DFT results

Q: What does DFT (PBEsol) give for MgZn$_3$STe$_3$ (Pmm2)?
A: The conventional cell volume is 213.4 Å³, the number of formula units Z is 1 and the volume per atom is 26.68 Å³.

Q: What does DFT (PBE) give for In$_3$O$_4$Br (P4/mmm)?
A: The cell volume is 135.4 Å³, the number of formula units Z is 1 and the volume per atom is 16.92 Å³.